| compound | space group | theory | computed bandgap [eV] |
|---|---|---|---|
| Li2CuRh3S6 | No. 148 | HSE | 1.6 |